Calculated properties

Crystal & Space group & Functional & ΔH$_f$ [eV/atom] \\
\hline
AuBa$_2$ & P$\bar{3}$m1, trigonal & SOGGA & -0.41 \\